Simulation summary

MACE-MPA-0 (machine-learned potential) gives LaTiAl2O6 (space group P-3m1) a unit cell volume of 116.7 Å³, a number of formula units Z of 1 and a volume per atom of 11.67 Å³.

PET-OMat-S (machine-learned potential) gives stannite copper zinc germanium selenide (space group I-42m) a conventional cell volume (16 atoms) of 360.7 Å³ and a volume per atom of 22.54 Å³.

r²SCAN predicts that BaY2Si3O10 (space group P21/m) has a unit-cell volume of 434.9 Å³ and a number of formula units Z of 2.

r²SCAN gives RbBe4P3 (space group R-3m) a unit cell volume (hexagonal axes, 24 atoms) of 389.7 Å³.

HSE gives TaAu2 (space group P6/mmm) a volume of the conventional unit cell of 51.08 Å³ and a number of atoms in the cell of 3.

r²SCAN gives Ca2Zn3Al (space group P63/mmc) a cell volume V of 238.6 Å³ and a number of atoms in the cell of 12.

r²SCAN gives ZrTi4C5 (space group I4/m) a cell volume V (20 atoms) of 215.4 Å³.

GGA-PBEsol gives NaCl-type rubidium hydride a unit-cell volume (Z = 4) of 208.2 Å³.

LDA gives IrRh3 (space group Pm-3m) a cell volume (Z = 1) of 53.64 Å³.

HSE predicts that CuMgGaTe3 (space group C2221) has a unit cell volume (24 atoms) of 710.9 Å³ and a volume per atom of 29.62 Å³.

AM05 predicts that MgInCu (space group P4/nmm) has a conventional cell volume of 112.2 Å³ and a number of atoms in the cell of 6.

PET-MAD-S 1.6+D3(BJ) (machine-learned potential) predicts that tetragonal bismuth oxybromide (space group P4/nmm) has a unit cell volume of 124.6 Å³ and a number of atoms in the cell of 6.

MACE-MPA-0 (machine-learned potential) predicts that La2Ni2I (space group P-6m2) has a unit cell volume of 133.3 Å³ and a number of formula units Z of 1.

PBE+D3(BJ) predicts that Bi4InSbTe9 (space group Cm) has a volume of the conventional unit cell (Z = 2) of 981.7 Å³.

GGA-PBEsol gives Ti4AgAl5 (space group P4/mmm) a conventional cell volume (10 atoms) of 158.1 Å³.

GGA-PBE predicts that Mg2PtCd (space group Fm-3m) has a volume of the conventional unit cell of 288.0 Å³ and a number of formula units Z of 4.